Calculated properties

D-type erbium disilicate
functional: r²SCAN
bulk modulus K: 152 GPa

tetragonal KGaTe2 [I4/mcm, tetragonal], (301) slab
functional: r2SCAN+rVV10
E_surf: 0.4 J m⁻²

rhombohedral Co4PtGa5 [R-3m, rhombohedral]
functional: r²SCAN
magnetic moment: 0.0 μB/atom

hexagonal Mo15Se19 [P63/m, hexagonal], neutral missing molybdenum atom, site 12i at 0.18 0.68 0.13, Mo-rich
functional: r²SCAN
unrelaxed defect formation energy: 2.70 eV
total magnetic moment change ΔM: 0.0 μ_B

monoclinic Nb6C2ON3 [Cm, monoclinic]
functional: r2SCAN+SOC
electronic density of states near the Fermi level (within about 0.4 eV): 0.147 states/eV per atom

tetragonal triiron aluminide (Fe3Al) [I4/mmm, tetragonal]
functional: r²SCAN
J_s: 1.78 T
spin polarisation at the Fermi level: -28 %
experimental value: Fe3Al (Fm-3m): saturation magnetisation 1.1 T (293 K)

Rh2P(111) [Fm-3m]/As2Te3(100) [C2/m] interface
functional: r2SCAN+rVV10
remark: this method failed a lab check: work of separation
work of separation (WoS): 0.883 J m⁻²

tetragonal NbV2Mo [P4/mmm, tetragonal]
functional: r²SCAN
N(E_F): 1.10 per eV per atom